1. W$_{5}$Si$_{3}$Te$_{3}$Se$_{7}$S$_{6}$ (Pm), gap: HSE06, wavelength: 589, thickness: 500: r2SCAN+rVV10 with independent particles and HSE06's gap, at long wavelengths long-wave refractive index by independent particles 2.88, long-wave birefringence by independent particles 0.567
2. Cs$_{2}$Ce$_{2}$Te$_{5}$ (Cmce): r2SCAN+rVV10 shear modulus 11 GPa, Young's modulus 30 GPa
3. Cd$_{4}$Se$_{3}$S (Pmn2$_{1}$): Boltzmann equation in r2SCAN+rVV10 share of the lattice thermal conductivity that is tunnelling between modes at 300 K by the Boltzmann equation in r2SCAN 3.07 %, ratio of the best direction's lattice thermal conductivity to the worst's at 300 K by the Boltzmann equation in r2SCAN 1.13, lattice thermal conductivity in its worst direction at 300 K by the Boltzmann equation in r2SCAN 4.41 W/(m K), mean width of the phonons, as a share of their frequency, at 300 K by the Boltzmann equation in r2SCAN 2.54 %, mean lattice thermal conductivity at 300 K by the Boltzmann equation in r2SCAN 4.67 W/(m K)
4. MoOF2 (Immm): r2SCAN+U+rVV10 plasma frequency 4.05 eV, rms Fermi velocity 8.88 ×10⁵ m/s, resistivity times mean free path 26.5 ×10⁻¹⁶ Ω m², lowest plasma frequency 0.02 eV, highest plasma frequency 7.01 eV, resistivity times mean free path along best axis 8.85 ×10⁻¹⁶ Ω m²
5. Mg3IrBi (Pmma): r2SCAN states at the Fermi level per eV per atom of its element (Ir 5d) 0.33, states at the Fermi level per eV per atom of its element (Bi 6s) 0.035, states at the Fermi level per eV per atom of its element (Bi 6p) 0.44
6. TaCoGe (Pnma): HSE06 calculated band gap 0.0 eV
7. MgZnC$_{2}$N$_{4}$ (R-3m): WC formation energy -0.4 eV/atom
8. Sc$_{2}$Rh$_{3}$Ga$_{2}$ (C2/m): r2SCAN permittivity at 633 nm (ε1) 1.1, permittivity at 633 nm (ε2) 20
9. 1T''-vanadium(IV) telluride: r2SCAN+rVV10 volume 26 Å³/atom
10. TbHICl (R3m): r2SCAN+rVV10 hole mass (in the ab plane) 1.2 m_e, hole mass (along c) 7.0 m_e
11. LaRhGa (P4/nmm), (100) surface, 4.3 Å film: HSE12s (remark: doubtful: it includes the strain energy of another functional's geometry) surface energy 1.1 J/m2
12. Ti2VMo (Fm-3m): r2SCAN magnetic moment 0.8 μB/atom
13. VSb3(PO4)6 (P1): r2SCAN+U sizes of spin moments (with spin-orbit coupling, V) 1.54 μB, net spin moment (with spin-orbit coupling) 2.00 μB per formula unit
14. Al$_{1.25}$Ga$_{0.75}$O$_{3}$ (R-3c), configurationally random alloy: HSE06 calculated band gap with spin-orbit coupling 6.35 eV, calculated least direct gap 6.48 eV, calculated gap bowing 2.19 eV
15. samarium tritelluride (SmTe$_{3}$) (Cmcm): r2SCAN+rVV10 interband ε2 (0.5 eV) 29, interband ε2 (0.75 eV) 31, interband ε2 (1 eV) 13, interband ε2 (1.25 eV) 6.2, interband ε2 (1.5 eV) 3.9, interband ε2 (2 eV) 2.3
16. Na$_{2}$Ag$_{2}$Al (Immm): r2SCAN+SOC density of states within about 0.2 eV of the Fermi level 0.394 states/eV per atom